Calculated properties

Calculations on Rb3AuBi4 (space group P-4m2) with DFT (PBE) yield a mass density of 6.48 g/cm3, an E_hull (compound itself excluded from the hull) of 84 meV per atom, an E_coh per atom of 2.18 eV atom⁻¹ and a total density of states (TDOS) at E_F of 0.36 per eV per atom. With hybrid DFT (HSE06), we obtain for AgKPo (space group #129) a calculated smallest direct band-gap energy E_g,dir of 0.79 eV.